DFT (r2SCAN) predicts that AgBa₂Sn₄Zn₃ (space group No. 115) has a Ba 5d projected DOS at the Fermi level (states/eV per Ba atom) of 0.26, an Ag 4d projected DOS at the Fermi level (states/eV per Ag atom) of 0.079, a Zn 3d projected DOS at the Fermi level (states/eV per Zn atom) of 0.009, a Sn 5s projected DOS at the Fermi level (states/eV per Sn atom) of 0.027 and a Sn 5p projected DOS at the Fermi level (states/eV per Sn atom) of 0.43.

DFT (r2SCAN) predicts that Al₅HfRh₆ (space group No. 65) has a Hf 5d projected DOS at the Fermi level (states/eV per Hf atom) of 0.24, a Rh 4d projected DOS at the Fermi level (states/eV per Rh atom) of 0.36 and an Al 3p projected DOS at the Fermi level (states/eV per Al atom) of 0.17.

DFT (r2SCAN) gives Ti2PdSn (space group P4/mmm) a Ti 3d projected DOS at the Fermi level (states/eV per Ti atom) of 0.75, a Pd 4d projected DOS at the Fermi level (states/eV per Pd atom) of 0.23, a Sn 5s projected DOS at the Fermi level (states/eV per Sn atom) of 0.006 and a Sn 5p projected DOS at the Fermi level (states/eV per Sn atom) of 0.21.

DFT (r2SCAN) predicts that Sc2Pt4GaAl (space group P4/mmm) has a Sc 3d projected DOS at the Fermi level (states/eV per Sc atom) of 0.42, a Pt 5d projected DOS at the Fermi level (states/eV per Pt atom) of 0.30, a Ga 4s projected DOS at the Fermi level (states/eV per Ga atom) of 0.093, a Ga 4p projected DOS at the Fermi level (states/eV per Ga atom) of 0.33 and an Al 3p projected DOS at the Fermi level (states/eV per Al atom) of 0.32.

r2SCAN+rVV10 gives BiCu₂Se₃ (space group No. 9) a Bi 6s projected DOS at the Fermi level (states/eV per Bi atom) of 0.053, a Bi 6p projected DOS at the Fermi level (states/eV per Bi atom) of 0.11, a Cu 3d projected DOS at the Fermi level (states/eV per Cu atom) of 0.60 and a Se 4p projected DOS at the Fermi level (states/eV per Se atom) of 0.73.

DFT (r2SCAN) gives AlAuBi (space group No. 129) an Au 5d projected DOS at the Fermi level (states/eV per Au atom) of 0.096, an Al 3p projected DOS at the Fermi level (states/eV per Al atom) of 0.24, a Bi 6s projected DOS at the Fermi level (states/eV per Bi atom) of 0.022 and a Bi 6p projected DOS at the Fermi level (states/eV per Bi atom) of 0.41.

DFT (r2SCAN) gives Ti4InSb (space group C2/m) a Ti 3d projected DOS at the Fermi level (states/eV per Ti atom) of 1.07, an In 5s projected DOS at the Fermi level (states/eV per In atom) of 0.035, an In 5p projected DOS at the Fermi level (states/eV per In atom) of 0.17, a Sb 5s projected DOS at the Fermi level (states/eV per Sb atom) of 0.028 and a Sb 5p projected DOS at the Fermi level (states/eV per Sb atom) of 0.080.

DFT (r2SCAN) gives S₈Sc₆Ti (space group No. 225) a Sc 3d projected DOS at the Fermi level (states/eV per Sc atom) of 0.61, a Ti 3d projected DOS at the Fermi level (states/eV per Ti atom) of 1.67 and a S 3p projected DOS at the Fermi level (states/eV per S atom) of 0.057.

DFT (r2SCAN) predicts that BiPd₁₂Y₃ (space group No. 123) has an Y 4d projected DOS at the Fermi level (states/eV per Y atom) of 0.30, a Pd 4d projected DOS at the Fermi level (states/eV per Pd atom) of 0.12, a Bi 6s projected DOS at the Fermi level (states/eV per Bi atom) of 0.028 and a Bi 6p projected DOS at the Fermi level (states/eV per Bi atom) of 0.54.

DFT (r2SCAN) predicts that BaZn5 (space group Pnma) has a Ba 5d projected DOS at the Fermi level (states/eV per Ba atom) of 0.92 and a Zn 3d projected DOS at the Fermi level (states/eV per Zn atom) of 0.007.

DFT (r2SCAN) gives CdTi₂ (space group No. 139) a Ti 3d projected DOS at the Fermi level (states/eV per Ti atom) of 0.68 and a Cd 4d projected DOS at the Fermi level (states/eV per Cd atom) of 0.007.

DFT (r2SCAN) predicts that Au₃Sb₂ (space group No. 166) has an Au 5d projected DOS at the Fermi level (states/eV per Au atom) of 0.12, a Sb 5s projected DOS at the Fermi level (states/eV per Sb atom) of 0.033 and a Sb 5p projected DOS at the Fermi level (states/eV per Sb atom) of 0.66.

DFT (r2SCAN) predicts that Zr2CS (space group R3m) has a Zr 4d projected DOS at the Fermi level (states/eV per Zr atom) of 0.13, a C 2p projected DOS at the Fermi level (states/eV per C atom) of 0.015 and a S 3p projected DOS at the Fermi level (states/eV per S atom) of 0.014.

DFT (r2SCAN) predicts that Ga₂GeLaPt (space group No. 107) has a Ge 4p projected DOS at the Fermi level (states/eV per Ge atom) of 0.19.

DFT (r2SCAN) gives IrPt2Ag (space group R-3m) an Ir 5d projected DOS at the Fermi level (states/eV per Ir atom) of 1.21, a Pt 5d projected DOS at the Fermi level (states/eV per Pt atom) of 0.79 and an Ag 4d projected DOS at the Fermi level (states/eV per Ag atom) of 0.066.

DFT (r2SCAN) gives CaAu3Ga3 (space group P21/m) a Ca 3d projected DOS at the Fermi level (states/eV per Ca atom) of 0.38, an Au 5d projected DOS at the Fermi level (states/eV per Au atom) of 0.088, a Ga 4s projected DOS at the Fermi level (states/eV per Ga atom) of 0.083 and a Ga 4p projected DOS at the Fermi level (states/eV per Ga atom) of 0.41.